formula & symmetry & functional & result \\
\hline
cubic SrTaO$_{3}$ & - & r²SCAN+rVV10 & unit cell volume (5 atoms) 65.04 Å³ \\
palladium tin antimonide Pd$_{8}$SnSb$_{2}$ & C2/m, No. 12 & r2SCAN & volume of the conventional unit cell 369.4 Å³; number of formula units Z 2 \\
strontium plumbate (SrPbO$_{3}$) & I4/mcm, No. 140 & MACE-MPA-0 (machine-learned potential) & cell volume (Z = 4) 305.9 Å³; volume per atom 15.30 Å³ \\
niobium titanium silicide Nb$_{3}$Ti$_{2}$Si$_{3}$ & P6$_{3}$/mcm, No. 193 & r2SCAN & cell volume V 249.6 Å³; number of atoms in the cell 16 \\